| Formula | Space group | System | Theory | Remark | Result |
|---|---|---|---|---|---|
| Hf2Pt2InSb | I-42d | electrons | HSE06+SOC | - | Seebeck coefficient S at T = 900 K and doping concentration 1e+18 cm⁻³ -644 μV K⁻¹; Seebeck coefficient S at T = 900 K and doping concentration 1e+19 cm⁻³ -504 μV K⁻¹; Seebeck coefficient S at T = 900 K and doping concentration 1e+20 cm⁻³ -308 μV K⁻¹; Seebeck coefficient S at T = 900 K and doping concentration 1e+21 cm⁻³ -127 μV K⁻¹ |
| BiGa3B4O12 | R32 | holes | HSE06+SOC | - | Seebeck coefficient S at T = 900 K and doping concentration 1e+18 cm⁻³ 759 μV K⁻¹; Seebeck coefficient S at T = 900 K and doping concentration 1e+19 cm⁻³ 560 μV K⁻¹; Seebeck coefficient S at T = 900 K and doping concentration 1e+20 cm⁻³ 363 μV K⁻¹; Seebeck coefficient S at T = 900 K and doping concentration 1e+21 cm⁻³ 171 μV K⁻¹ |
| TaScSr2S6 | P21/c | holes | HSE06+SOC | - | Seebeck coefficient S at T = 900 K and doping concentration 1e+18 cm⁻³ 670 μV K⁻¹; Seebeck coefficient S at T = 900 K and doping concentration 1e+19 cm⁻³ 473 μV K⁻¹; Seebeck coefficient S at T = 900 K and doping concentration 1e+20 cm⁻³ 284 μV K⁻¹; Seebeck coefficient S at T = 900 K and doping concentration 1e+21 cm⁻³ 137 μV K⁻¹ |
| BiIn | P4/nmm | electrons | r²SCAN+SOC | The undoped crystal's own electrons and holes change the coefficient by 10 μV/K or more up to 10²⁰ per cm³ at 300 K, up to 10²¹ at 600 K and up to 10²¹ at 900 K, and the second set's often at heavier doping and lower temperature too. Those values, of which some even have their sign reversed, hang on the overlap, and on giving electrons and holes the same relaxation time. r2SCAN can close a real gap. HSE06 gives these bands no gap | Seebeck coefficient S at T = 900 K and doping concentration 1e+18 cm⁻³ 37 μV K⁻¹; Seebeck coefficient S at T = 900 K and doping concentration 1e+19 cm⁻³ 36 μV K⁻¹; Seebeck coefficient S at T = 900 K and doping concentration 1e+20 cm⁻³ 26 μV K⁻¹; Seebeck coefficient S at T = 900 K and doping concentration 1e+21 cm⁻³ -63 μV K⁻¹ |
| Sr3GeN3 | R-3 | holes | r²SCAN+SOC | The undoped crystal's own electrons and holes change the coefficient by 10 μV/K or more up to 10¹⁹ per cm³ at 600 K and up to 10²⁰ at 900 K, and the second set's often at heavier doping and lower temperature too. Those values, of which some even have their sign reversed, hang on the gap, and on giving electrons and holes the same relaxation time. r2SCAN usually makes a gap too narrow. HSE06 gives these bands a gap of 0.79 eV | Seebeck coefficient S at T = 900 K and doping concentration 1e+18 cm⁻³ -35 μV K⁻¹; Seebeck coefficient S at T = 900 K and doping concentration 1e+19 cm⁻³ 51 μV K⁻¹; Seebeck coefficient S at T = 900 K and doping concentration 1e+20 cm⁻³ 288 μV K⁻¹; Seebeck coefficient S at T = 900 K and doping concentration 1e+21 cm⁻³ 133 μV K⁻¹ |
| In2Ba3O5Te | P4/mmm | holes | r²SCAN+SOC | The undoped crystal's own electrons and holes change the coefficient by 10 μV/K or more up to 10¹⁹ per cm³ at 300 K, up to 10²⁰ at 600 K and up to 10²⁰ at 900 K, and the second set's often at heavier doping and lower temperature too. Those values, of which some even have their sign reversed, hang on the gap, and on giving electrons and holes the same relaxation time. r2SCAN usually makes a gap too narrow. HSE06 gives these bands a gap of 0.42 eV | Seebeck coefficient S at T = 900 K and doping concentration 1e+18 cm⁻³ -62 μV K⁻¹; Seebeck coefficient S at T = 900 K and doping concentration 1e+19 cm⁻³ -46 μV K⁻¹; Seebeck coefficient S at T = 900 K and doping concentration 1e+20 cm⁻³ 113 μV K⁻¹; Seebeck coefficient S at T = 900 K and doping concentration 1e+21 cm⁻³ 127 μV K⁻¹ |
| HgAg4Ge2S7 | Cc | holes | r²SCAN+SOC | The undoped crystal's own electrons and holes change the coefficient by 10 μV/K or more up to 10¹⁹ per cm³ at 900 K, and the second set's often at heavier doping and lower temperature too. Those values, of which some even have their sign reversed, hang on the gap, and on giving electrons and holes the same relaxation time. r2SCAN usually makes a gap too narrow. HSE06 gives these bands a gap of 1.62 eV | Seebeck coefficient S at T = 900 K and doping concentration 1e+18 cm⁻³ -6 μV K⁻¹; Seebeck coefficient S at T = 900 K and doping concentration 1e+19 cm⁻³ 494 μV K⁻¹; Seebeck coefficient S at T = 900 K and doping concentration 1e+20 cm⁻³ 312 μV K⁻¹; Seebeck coefficient S at T = 900 K and doping concentration 1e+21 cm⁻³ 122 μV K⁻¹ |
| Ca3N2 | R-3c | electrons | r²SCAN+SOC | - | Seebeck coefficient S at T = 900 K and doping concentration 1e+18 cm⁻³ -486 μV K⁻¹; Seebeck coefficient S at T = 900 K and doping concentration 1e+19 cm⁻³ -294 μV K⁻¹; Seebeck coefficient S at T = 900 K and doping concentration 1e+20 cm⁻³ -124 μV K⁻¹ |
| Ir2CaP2 | P3221 | electrons | r²SCAN+SOC | The undoped crystal's own electrons and holes change the coefficient by 10 μV/K or more up to 10¹⁸ per cm³ at 300 K, up to 10¹⁹ at 600 K and up to 10²⁰ at 900 K, and the second set's often at heavier doping and lower temperature too. Those values hang on the gap, and on giving electrons and holes the same relaxation time. r2SCAN usually makes a gap too narrow. HSE06 gives these bands a gap of 0.57 eV | Seebeck coefficient S at T = 900 K and doping concentration 1e+18 cm⁻³ -64 μV K⁻¹; Seebeck coefficient S at T = 900 K and doping concentration 1e+19 cm⁻³ -83 μV K⁻¹; Seebeck coefficient S at T = 900 K and doping concentration 1e+20 cm⁻³ -207 μV K⁻¹; Seebeck coefficient S at T = 900 K and doping concentration 1e+21 cm⁻³ -161 μV K⁻¹ |
| Ba2ZnS3 | Pnma | holes | r²SCAN+SOC | - | Seebeck coefficient S at T = 900 K and doping concentration 1e+18 cm⁻³ 722 μV K⁻¹; Seebeck coefficient S at T = 900 K and doping concentration 1e+19 cm⁻³ 524 μV K⁻¹; Seebeck coefficient S at T = 900 K and doping concentration 1e+20 cm⁻³ 328 μV K⁻¹; Seebeck coefficient S at T = 900 K and doping concentration 1e+21 cm⁻³ 150 μV K⁻¹ |
| AlY3O6 | Cmc21 | holes | r²SCAN+SOC | - | Seebeck coefficient S at T = 900 K and doping concentration 1e+18 cm⁻³ 758 μV K⁻¹; Seebeck coefficient S at T = 900 K and doping concentration 1e+19 cm⁻³ 560 μV K⁻¹; Seebeck coefficient S at T = 900 K and doping concentration 1e+20 cm⁻³ 362 μV K⁻¹; Seebeck coefficient S at T = 900 K and doping concentration 1e+21 cm⁻³ 167 μV K⁻¹ |
| SrAlO4B | Pccn | holes | r²SCAN+SOC | The holes are so heavy that they may hop rather than move in bands, which the calculation assumes | Seebeck coefficient S at T = 900 K and doping concentration 1e+18 cm⁻³ 816 μV K⁻¹; Seebeck coefficient S at T = 900 K and doping concentration 1e+19 cm⁻³ 618 μV K⁻¹; Seebeck coefficient S at T = 900 K and doping concentration 1e+20 cm⁻³ 419 μV K⁻¹; Seebeck coefficient S at T = 900 K and doping concentration 1e+21 cm⁻³ 217 μV K⁻¹ |